{"compound": "K2Ti2O5", "space_group": "C2/m", "method": "r2SCAN", "total spin moment [μB per formula unit]": 0.00}
{"compound": "Cu2ZnB2S5", "space_group": "#1", "method": "HSE06", "net magnetic moment [μB/formula unit]": 0.00}
{"compound": "Rb3CaCe2S6", "space_group": "C2/m", "method": "r2SCAN+rVV10", "magnetic moment per formula unit [μB]": 0.00}
{"compound": "Bi3InTe6", "space_group": "P2/m", "method": "r2SCAN+rVV10", "total magnetic moment [μB/formula unit]": 0.00}
{"compound": "Be3CoO4", "space_group": "I-42m", "method": "HSE06", "remark": "other calculations of this phase find no net moment", "total magnetic moment [μB per formula unit]": 3.00}
{"compound": "γ′-tetrairon mononitride", "method": "r2SCAN", "magnetic moment [μB per formula unit]": 10.9}
{"compound": "Ba2NdBiO6", "space_group": "C2/m", "method": "r2SCAN", "remark": "4f moments left out", "total magnetic moment [μB per formula unit]": 0.00}
{"compound": "HgMn2UO6", "space_group": "R3", "method": "r2SCAN+U+rVV10", "total magnetic moment per formula unit [μB]": 0.00}
{"compound": "Ni3Pt", "space_group": "#194", "method": "r2SCAN", "total magnetic moment [μB per formula unit]": 2.85}
{"compound": "CuAlTe2", "space_group": "Pmc21", "method": "r2SCAN", "magnetic moment [μB/formula unit]": 0.00}
{"compound": "MnPtNi2", "space_group": "R-3m", "method": "PBE", "remark": "not the ground state", "total magnetic moment per formula unit [μB]": 4.25}
{"compound": "ZrO(NO3)2", "space_group": "P21", "method": "r2SCAN+rVV10", "total magnetization [μB per formula unit]": 0.00}
{"compound": "ScCr2AlO6", "space_group": "#146", "method": "WC", "magnetic moment [μB/formula unit]": 6.0}
{"compound": "Cs5I4Br", "space_group": "#71", "method": "r2SCAN+rVV10", "magnetic moment [μB/formula unit]": 0.00}
{"compound": "L12 Mn3Ge", "space_group": "#221", "method": "LAK", "remark": "other calculations of this phase find no net moment", "total spin moment [μB/formula unit]": 9.69}
{"compound": "ReNiP", "space_group": "#62", "method": "r2SCAN", "total magnetic moment [μB/formula unit]": 0.00}
{"compound": "hexagonal lithium iodate", "method": "r2SCAN", "total spin moment [μB per formula unit]": 0.00}
{"compound": "Pb3Bi2Te2S4", "space_group": "R-3m", "method": "r2SCAN+rVV10", "total spin moment [μB/formula unit]": 0.00}
{"compound": "Rb2Pt3TiI6Cl6", "space_group": "P-1", "method": "r2SCAN", "total magnetization [μB per formula unit]": 0.00}
{"compound": "CrTi3HfN5", "space_group": "I4mm", "method": "PBEsol", "remark": "another spin order may be lower", "total spin moment [μB/formula unit]": 2.35}
{"compound": "SbOF3", "space_group": "#217", "method": "r2SCAN+D4", "magnetic moment [μB/formula unit]": 0.00}
{"compound": "CoNiCu", "space_group": "#156", "method": "PBEsol", "remark": "other calculations of this phase find no net moment", "net magnetic moment [μB per formula unit]": 2.22}
{"compound": "RbLiNp2Te4", "space_group": "#63", "method": "r2SCAN+rVV10", "magnetic moment [μB/formula unit]": 0.00}
{"compound": "MgNi2F6", "space_group": "#162", "method": "r2SCAN+U", "remark": "the magnetic order is undecided", "net moment [μB/formula unit]": 0.00}
{"compound": "Ag2Pd14Te9", "space_group": "I4/m", "method": "r2SCAN", "magnetic moment [μB per formula unit]": 0.00}
{"compound": "Nb2MoCN2", "space_group": "#187", "method": "r2SCAN", "magnetic moment [μB per formula unit]": 0.00}
{"compound": "IrCo", "space_group": "#166", "method": "LDA", "total magnetization per formula unit [μB]": 0.00}
{"compound": "LuRuGe", "space_group": "#62", "method": "PBE", "total magnetization per formula unit [μB]": 0.00}
{"compound": "Mg2IrGa", "space_group": "#225", "method": "r2SCAN", "total magnetic moment [μB/formula unit]": 0.00}
{"compound": "Ti2Os", "space_group": "P-3m1", "method": "r2SCAN+SOC", "total magnetization per formula unit [μB]": 1.27}
{"compound": "In2Se2S", "space_group": "#160", "method": "r2SCAN+rVV10", "magnetic moment per formula unit [μB]": 0.00}
{"compound": "WO3", "space_group": "R-3c", "method": "r2SCAN", "net magnetic moment [μB per formula unit]": 0.00}